We ran DFT (PBEsol) on EuSe2 in I4/mcm and found that its volume of the unit cell (12 atoms) is 292.2 Å³. When tetragonal CuMgY₂ in P4mm, No. 99 is calculated with LAK, the conventional cell volume (Z = 1) is 102.1 Å³ and the volume per atom is 25.52 Å³. We ran r2SCAN meta-GGA on tetragonal Al₁₀Hf₂NaSiTa in P4/nmm, No. 129 and found that its volume of the conventional unit cell is 513.9 Å³ and its number of formula units Z is 2. When rhombohedral magnesium hafnate in R3̄, No. 148 is calculated with SevenNet-0 (machine-learned potential), the cell volume V (hexagonal axes, Z = 6) is 351.4 Å³ and the volume per atom is 11.71 Å³. We ran r2SCAN meta-GGA on Ba2CuSi in R3m and found that its conventional cell volume (hexagonal axes, 12 atoms) is 445.0 Å³ and its volume per atom is 37.08 Å³. When RuCoIrTiSi8 in Pmm2 is calculated with DFT (PBEsol), the volume of the conventional unit cell is 171.4 Å³ and the number of formula units Z is 1. When tetragonal Ba₂CaO₁₂SrZr₄ in I4/mmm, No. 139 is calculated with rigid-ion Morse (force field), the unit cell volume is 579.4 Å³, the number of atoms in the cell is 40 and the volume per atom is 14.49 Å³. We ran DFT (PBE) on cubic mercury monoxide in F4̄3m, No. 216 and found that its unit-cell volume is 149.6 Å³ and its number of atoms in the cell is 8. When nickel is calculated with rSCAN, the unit cell volume (4 atoms) is 42.05 Å³ and the volume per atom is 10.51 Å³. When BaCaZr2O6 in Amm2 is calculated with rigid-ion Morse (force field), the unit cell volume (20 atoms) is 288.9 Å³. When RbAlTe2 in I-42d is calculated with r2SCAN meta-GGA, the unit cell volume is 606.2 Å³, the number of formula units Z is 4 and the volume per atom is 37.89 Å³. When rhombohedral Ag₂F₆RbRh in R3̄, No. 148 is calculated with r2SCAN+D3(BJ)-ATM+SOC, the cell volume V (hexagonal axes, 30 atoms) is 487.8 Å³. When orthorhombic dipotassium peroxide in Cmce, No. 64 is calculated with r2SCAN+D3, the unit cell volume (16 atoms) is 294.7 Å³. When tetragonal LaMg₃ in I4/mmm, No. 139 is calculated with HSE06 hybrid DFT, the cell volume is 437.7 Å³ and the number of formula units Z is 4. We ran DFT-LDA on Co3Ni2Si10 in C2/m and found that its conventional cell volume (Z = 2) is 372.6 Å³ and its volume per atom is 12.42 Å³. We ran DFT (PBE) on hexagonal AsHf₉V₃W in P6₃/mmc, No. 194 and found that its volume of the conventional unit cell is 552.7 Å³ and its number of formula units Z is 2.